K2AgRhF6 (space group Cc, monoclinic) was studied in DFT-PBEsol, where its volume of the conventional unit cell (Z = 4) equals 629.2 Å³.
Within PET-MAD-S 1.6+D3(BJ) (machine-learned potential), TaRuAs (space group F-43m, cubic) is found to have a unit cell volume of 206.2 Å³ and a number of formula units Z of 4.
IrAl4 (space group C2/m, monoclinic) was studied in DFT-r2SCAN, where its cell volume equals 317.4 Å³, its number of atoms in the cell equals 20 and its volume per atom equals 15.87 Å³.
Zr2Sn (space group I4/mcm) was studied in DFT-r2SCAN, where its unit cell volume equals 275.1 Å³ and its number of atoms in the cell equals 12.
Within r2SCAN+D3(BJ), Mg2Cd2Se2TeS (space group P1, triclinic) is found to have a cell volume V of 221.4 Å³, a number of formula units Z of 1 and a volume per atom of 27.68 Å³.
HfBC (space group P6_3/mmc, hexagonal) was studied in r2SCAN+D3(BJ)-ATM, where its unit cell volume equals 56.03 Å³ and its number of formula units Z equals 2.
Within DFT-r2SCAN, Fe3CoNi12 (space group P4/mmm) is found to have a volume of the unit cell of 173.1 Å³ and a number of atoms in the cell of 16.
Ba5SrO6 (space group C2/m) was studied in DFT-HSE06, where its conventional cell volume (Z = 2) equals 491.1 Å³.
PtAg2Cu3 (space group P-6m2, hexagonal) was studied in DFT-HSE06, where its unit cell volume equals 87.42 Å³, its number of atoms in the cell equals 6 and its volume per atom equals 14.57 Å³.
Within r2SCAN+rVV10, LuCl3 (lutetium(III) chloride) (space group R-3, rhombohedral) is found to have a unit cell volume (hexagonal axes, 24 atoms) of 674.4 Å³.
GaAlSb2 (space group P3m1, trigonal) was studied in r2SCAN+rVV10, where its unit cell volume equals 115.8 Å³ and its number of formula units Z equals 1.
Mn2O3 (space group P-31c) was studied in r2SCAN+U, where its unit-cell volume equals 206.0 Å³ and its number of formula units Z equals 4.
Within r2SCAN+rVV10, C7H6CdN4S2 (space group P2_1/c, monoclinic) is found to have a cell volume of 1012 Å³ and a number of atoms in the cell of 80.
Sr10La2Cu3O6N6 (space group Immm, orthorhombic) was studied in DFT-r2SCAN, where its volume of the conventional unit cell equals 956.9 Å³, its number of formula units Z equals 2 and its volume per atom equals 17.72 Å³.
HfNb3N4 (space group R-3m, rhombohedral) was studied in PET-MAD-S 1.6 (machine-learned potential), where its unit cell volume (hexagonal axes) equals 264.3 Å³ and its number of atoms in the cell equals 24.
Within DFT-PBEsol, TaNbRuCo3 (space group R3m, rhombohedral) is found to have a unit cell volume (hexagonal axes, Z = 3) of 234.0 Å³ and a volume per atom of 13.00 Å³.